{"compound": "Na4BiInO6", "space_group": "C2", "method": "r2SCAN meta-GGA", "elastic constant (C11) [GPa]": 182, "elastic constant (C12) [GPa]": 60.3, "elastic constant (C13) [GPa]": 32.6, "elastic constant (C22) [GPa]": 186, "elastic constant (C23) [GPa]": 31.6, "elastic constant (C33) [GPa]": 139}
{"compound": "NaZr2VF11", "space_group": "C2/m", "method": "r2SCAN+U", "elastic constant (C11) [GPa]": 139, "elastic constant (C12) [GPa]": 12.9, "elastic constant (C13) [GPa]": 58.4, "elastic constant (C22) [GPa]": 130, "elastic constant (C23) [GPa]": 45.0, "elastic constant (C33) [GPa]": 151}
{"compound": "Ba2AgZn", "space_group": "Amm2", "method": "r2SCAN meta-GGA", "elastic constant (C11) [GPa]": 31.9, "elastic constant (C12) [GPa]": 22.8, "elastic constant (C13) [GPa]": 20.0, "elastic constant (C22) [GPa]": 27.6, "elastic constant (C23) [GPa]": 14.2, "elastic constant (C33) [GPa]": 21.8}
{"compound": "ThPS", "space_group": "P4/nmm", "method": "r2SCAN meta-GGA", "elastic constant (C11) [GPa]": 169, "elastic constant (C12) [GPa]": 61.2, "elastic constant (C13) [GPa]": 74.2, "elastic constant (C33) [GPa]": 177, "elastic constant (C44) [GPa]": 53.9, "elastic constant (C66) [GPa]": 46.6}
{"compound": "Mn3B", "space_group": "Cmcm", "method": "r2SCAN meta-GGA", "elastic constant (C11) [GPa]": 193, "elastic constant (C12) [GPa]": 62.7, "elastic constant (C13) [GPa]": 60.8, "elastic constant (C22) [GPa]": 238, "elastic constant (C23) [GPa]": 35.3, "elastic constant (C33) [GPa]": 263}
{"compound": "TiTaGeC", "space_group": "P63mc", "method": "r2SCAN meta-GGA", "elastic constant (C11) [GPa]": 262, "elastic constant (C12) [GPa]": 148, "elastic constant (C13) [GPa]": 154, "elastic constant (C33) [GPa]": 300, "elastic constant (C44) [GPa]": 143}
{"compound": "TiRu5Si4", "space_group": "P4/mmm", "method": "r2SCAN meta-GGA", "elastic constant (C11) [GPa]": 496, "elastic constant (C12) [GPa]": 129, "elastic constant (C13) [GPa]": 177, "elastic constant (C33) [GPa]": 462, "elastic constant (C44) [GPa]": 79.2, "elastic constant (C66) [GPa]": 97.3}
{"compound": "Ti5AlPb2", "space_group": "I4/mcm", "method": "r2SCAN meta-GGA", "elastic constant (C11) [GPa]": 203, "elastic constant (C12) [GPa]": 53.2, "elastic constant (C13) [GPa]": 64.5, "elastic constant (C33) [GPa]": 178, "elastic constant (C44) [GPa]": 57.3, "elastic constant (C66) [GPa]": 67.4}
{"compound": "TaPdPt2", "space_group": "Pmmn", "method": "r2SCAN meta-GGA", "elastic constant (C11) [GPa]": 434, "elastic constant (C12) [GPa]": 166, "elastic constant (C13) [GPa]": 195, "elastic constant (C22) [GPa]": 456, "elastic constant (C23) [GPa]": 182, "elastic constant (C33) [GPa]": 432}
{"compound": "CuGa3", "space_group": "Immm", "method": "r2SCAN meta-GGA", "elastic constant (C44) [GPa]": 42.0, "elastic constant (C55) [GPa]": 37.7, "elastic constant (C66) [GPa]": 15.6}
{"compound": "Nb5W4Al", "space_group": "P4/mmm", "method": "r2SCAN meta-GGA", "elastic constant (C11) [GPa]": 350, "elastic constant (C12) [GPa]": 166, "elastic constant (C13) [GPa]": 148, "elastic constant (C33) [GPa]": 341, "elastic constant (C44) [GPa]": 67.3, "elastic constant (C66) [GPa]": 73.2}
{"compound": "Zr3AuC", "space_group": "Cmcm", "method": "r2SCAN meta-GGA", "elastic constant (C11) [GPa]": 270, "elastic constant (C12) [GPa]": 109, "elastic constant (C13) [GPa]": 92.9, "elastic constant (C22) [GPa]": 198, "elastic constant (C23) [GPa]": 101, "elastic constant (C33) [GPa]": 285}